Q: What does DFT-r2SCAN give for AuBe5-type Ni<sub>5</sub>Hf (100) (Ni termination above 2 Ni)?
A: The work function Φ is 4.68 eV.